Simulation summary

| Crystal | Space group | Method | Remark | Total magnetic moment per formula unit [μB] |
|---|---|---|---|---|
| VNb2Pt2S10 | P-3m1 | LDA | another spin order may be lower | 1.04 |
| MnFePtNi5 | P4/mmm | GGA-PBEsol | another spin order may be lower | 9.79 |
| Co2TaNbO8 | C2/m | PBE+U | - | 0.00 |
| Ce5Sn4 | P63/mcm | r²SCAN | - | 6.28 |
| Nb5Te4 | I4/m | r²SCAN | - | 0.00 |
| manganese tetraboride | P42/nmc | r²SCAN | - | 1.0 |
| ScIn4S7 | C2/m | r2SCAN+rVV10 | - | 0.00 |
| LaRhP | I41md | r²SCAN | - | 0.00 |
| Fe3Co2PdNi6 | Pmm2 | HSE12s | doubtful: the cell isn't fully relaxed; another spin order may be lower | 20.67 |
| Ge2V2Te5 | P-3m1 | GGA-PBE | another spin order may be lower | 4.10 |
| Ca2GaSbO6 | P21/c | r²SCAN | - | 0.00 |
| CaCoB3O7 | Cmme | PBE+U | - | 0.00 |